Computed values

1. C12H11ClN2O in P21: r2SCAN+rVV10 occupation n_2p per C atom 2.7, centroid of the occupied C 2p PDOS (E$_{VBM}$ = 0) -4.63 eV, occupation n_1s per H atom 0.7, centroid of the occupied H 1s PDOS (E$_{VBM}$ = 0) -5.33 eV, occupation n_2p per O atom 4.7, centroid of the occupied O 2p PDOS (E$_{VBM}$ = 0) -2.74 eV
2. AcPd$_4$Al in Cmmm: r2SCAN occupation n_3p per Al atom 2.1, barycentre of the filled part of the Al 3p band referenced to the Fermi energy -3.30 eV
3. Fr$_2$Ag$_2$SeS in P2$_1$/m: r2SCAN+rVV10 occupation n_4d per Ag atom 9.8, centroid of the occupied Ag 4d PDOS (E$_{VBM}$ = 0) -3.37 eV, occupation n_4p per Se atom 5.1, centroid of the occupied Se 4p PDOS (E$_{VBM}$ = 0) -1.28 eV, occupation n_3p per S atom 5.1, centroid of the occupied S 3p PDOS (E$_{VBM}$ = 0) -1.52 eV
4. C4H4Mn3O10P2 in P-1: r2SCAN+U+rVV10 occupation n_3d per Mn atom 5.2, centroid of the occupied Mn 3d PDOS (E$_{VBM}$ = 0) -2.28 eV, occupation n_1s per H atom 0.6, centroid of the occupied H 1s PDOS (E$_{VBM}$ = 0) -5.84 eV, occupation n_2p per C atom 2.5, centroid of the occupied C 2p PDOS (E$_{VBM}$ = 0) -5.91 eV
5. MgHfO$_3$ in Cmcm: r2SCAN occupation n_5d per Hf atom 1.8, centroid of the occupied Hf 5d PDOS (E$_{VBM}$ = 0) -3.62 eV, occupation n_2p per O atom 5.1, centroid of the occupied O 2p PDOS (E$_{VBM}$ = 0) -2.51 eV
6. TlV(SO4)2 in R-3: r2SCAN+U occupation n_3p per S atom 1.2, centroid of the occupied S 3p PDOS (E$_{VBM}$ = 0) -7.50 eV, occupation n_2p per O atom 4.9, centroid of the occupied O 2p PDOS (E$_{VBM}$ = 0) -4.23 eV
7. Ca$_4$ZrTi$_3$Ge$_4$O$_{20}$ in P$\bar{1}$: r2SCAN occupation n_4d per Zr atom 1.7, centroid of the occupied Zr 4d PDOS (E$_{VBM}$ = 0) -3.05 eV, occupation n_3d per Ti atom 1.9, centroid of the occupied Ti 3d PDOS (E$_{VBM}$ = 0) -2.93 eV, occupation n_4s per Ge atom 0.5, centroid of the occupied Ge 4s PDOS (E$_{VBM}$ = 0) -6.81 eV
8. Sc$_4$Ag$_3$Ga$_2$ in C2/m: r2SCAN occupation n_4p per Ga atom 2.9, barycentre of the filled part of the Ga 4p band referenced to the Fermi energy -2.29 eV
9. La$_4$CuAu in Pnma: r2SCAN occupation n_5d per La atom 2.3, barycentre of the filled part of the La 5d band referenced to the Fermi energy -1.35 eV, occupation n_4f per La atom 0.1, barycentre of the filled part of the La 4f band referenced to the Fermi energy -1.22 eV, occupation n_3d per Cu atom 9.6, barycentre of the filled part of the Cu 3d band referenced to the Fermi energy -3.32 eV
10. Ni$_3$Al in Pmmn: r2SCAN occupation n_3d per Ni atom 8.9, barycentre of the filled part of the Ni 3d band referenced to the Fermi energy -1.93 eV, occupation n_3p per Al atom 2.5, barycentre of the filled part of the Al 3p band referenced to the Fermi energy -4.04 eV
11. YSc$_3$Se$_2$ in C2/m: r2SCAN occupation n_4d per Y atom 2.2, occupation n_3d per Sc atom 1.9, barycentre of the filled part of the Sc 3d band referenced to the Fermi energy -1.22 eV, occupation n_4p per Se atom 4.7, barycentre of the filled part of the Se 4p band referenced to the Fermi energy -4.78 eV
12. SrMnOSe in P21/m: r2SCAN occupation n_3d per Mn atom 5.4, centroid of the occupied Mn 3d PDOS (E$_{VBM}$ = 0) -2.42 eV, occupation n_2p per O atom 5.3, centroid of the occupied O 2p PDOS (E$_{VBM}$ = 0) -2.70 eV, occupation n_4p per Se atom 5.1, centroid of the occupied Se 4p PDOS (E$_{VBM}$ = 0) -2.80 eV